{"formula": "pyrite-type SiN2", "xc": "optB86b-vdW", "remark": "doubtful", "hole mass (harmonic mean over directions) [m_e]": 0.722}
{"formula": "Pb4O2SBr2", "sg": "C2/m", "xc": "PBEsol", "hole mass (harmonic mean over directions) [m_e]": 1.249, "shear modulus (Hill average) [GPa]": 14.93, "Young's modulus (Hill average) [GPa]": 38.59, "Poisson's ratio (Hill average)": 0.292, "longitudinal speed of sound in a polycrystal [km/s]": 2.556}